Simulation summary

| crystal | space group | theory | remark | result |
|---|---|---|---|---|
| CaNi2Si2 | I4/mmm | r2SCAN | - | second-order elastic constant C11 210 GPa; second-order elastic constant C12 50.4 GPa; second-order elastic constant C13 81.0 GPa; second-order elastic constant C33 180 GPa; second-order elastic constant C44 72.3 GPa; second-order elastic constant C66 47.3 GPa |
| Gd2Nb2O7 | Fd-3m | r²SCANh | the magnetic order is undecided | largest site-resolved magnetic moment 6.86 μ_B; volume magnetization μ0M 0.00 T; energy by which FM order is favored over the best competing order -20 meV per magnetic atom |
| Mg2PRh3 | R-3m | r2SCAN | - | shear modulus 71.4 GPa; elastic modulus (E) 187 GPa; Poisson ratio 0.31; mass density 7.19 g/cc; hydrostatic bulk modulus 163 GPa; universal anisotropy 0.33 |
| AlS | R-3m | HSE06+D3(BJ) | - | calculated energy gap 1.97 eV |